First-principles data

[PBEsol] Ba₂GaNbO₆ (space group Fm-3m, #225): lowest Γ-point phonon frequency excluding acoustic modes (imaginary reported as negative) = 125.6 cm-1, relative permittivity ε_r (electronic contribution, averaged over directions) = 5.112, coefficient of linear expansion at 300 K averaged over the three principal axes = 9.271 ppm/°C, mode-averaged Grüneisen parameter at T = 300 K = 1.770, Cp (300 K) = 207.0 J/(mol K), entropy at 298.15 K = 222.7 J/(mol K)
[r²SCAN] Ca₂In₈Al (space group P4/mmm, #123): atomization energy per atom = 2.72 eV per atom, density of states at the Fermi energy = 0.39 per eV per atom, γ_band = 10.0 mJ/(mol K²), ρ_calc = 6.02 g/cm^3